First-principles data

At the r2SCAN level, Zr5TaSb2 in I4/mcm shows a mean Bader charge on zirconium atoms of 0.98 e, a mean Bader charge on tantalum atoms of -1.56 e and a mean Bader charge on antimony atoms of -1.68 e.
According to r2SCAN, tetragonal ordered CrMnFeGe0.5Si0.5 in P-4m2, no. 115 has a mean Bader charge on chromium atoms of 0.53 e, a mean Bader charge on manganese atoms of 0.32 e, a mean Bader charge on iron atoms of -0.03 e, a mean Bader charge on germanium atoms of -0.86 e and a mean Bader charge on silicon atoms of -0.77 e.
According to r2SCAN, trigonal In2Pd3Zr in P-3m1, no. 164 has a mean Bader charge on zirconium atoms of 1.71 e, a mean Bader charge on palladium atoms of -0.87 e and a mean Bader charge on indium atoms of 0.45 e.
At the r2SCAN level, monoclinic InCuPd4 in C2/m, no. 12 shows a mean Bader charge on palladium atoms of -0.26 e, a mean Bader charge on copper atoms of 0.22 e and a mean Bader charge on indium atoms of 0.81 e.
According to r2SCAN+rVV10, orthorhombic Bi3GaMg6 in Pbam, no. 55 has a mean Bader charge on magnesium atoms of 1.48 e, a mean Bader charge on gallium atoms of -2.24 e and a mean Bader charge on bismuth atoms of -2.22 e.
According to r2SCAN, orthorhombic ZnO in Pnma, no. 62 has a mean Bader charge on zinc atoms of 1.29 e and a mean Bader charge on oxygen atoms of -1.29 e.
According to r2SCAN, cubic GaZnMgCa in F-43m, no. 216 has a mean Bader charge on calcium atoms of 1.26 e, a mean Bader charge on magnesium atoms of 1.47 e, a mean Bader charge on zinc atoms of -1.11 e and a mean Bader charge on gallium atoms of -1.62 e.
According to r2SCAN, monoclinic RuMo in C2/m, no. 12 has a mean Bader charge on molybdenum atoms of 0.51 e and a mean Bader charge on ruthenium atoms of -0.51 e.
At the r2SCAN level, trigonal ZnAg2La6 in P-3m1, no. 164 shows a mean Bader charge on lanthanum atoms of 0.68 e, a mean Bader charge on silver atoms of -1.53 e and a mean Bader charge on zinc atoms of -1.05 e.
According to r2SCAN+rVV10, cubic LiCs2AsBr6 in Fm-3m, no. 225 has a mean Bader charge on cesium atoms of 0.85 e, a mean Bader charge on lithium atoms of 0.91 e, a mean Bader charge on arsenic atoms of 1.09 e and a mean Bader charge on bromine atoms of -0.62 e.
At the r2SCAN level, tetragonal Cu12Sc in I4/mmm, no. 139 shows a mean Bader charge on scandium atoms of 1.68 e and a mean Bader charge on copper atoms of -0.14 e.
At the r2SCAN level, tetragonal Au6Pd2Mg in P42/mnm, no. 136 shows a mean Bader charge on magnesium atoms of 1.65 e, a mean Bader charge on palladium atoms of -0.15 e and a mean Bader charge on gold atoms of -0.22 e.